tetragonal As4MgSi2Zn in I-4, B_Si center by derived from HSE06, and from the study of a defect (r2SCAN, against HSE06's band edges) -> energy separation between the dopant's acceptor level and the closer band edge 0.04 eV